First-principles data

Formula	Symmetry	Case	Theory	Longest distance from P to its first shell of neighbours [Å]	Change in volume [%]
CrPRu	Pnma	under an applied pressure of 2.5 GPa	r2SCAN	2.653	-1.299